Zn3In2VO8F (Cmc2_1); hybrid DFT (HSE06); conventional cell volume (Z = 4) 703.2 Å³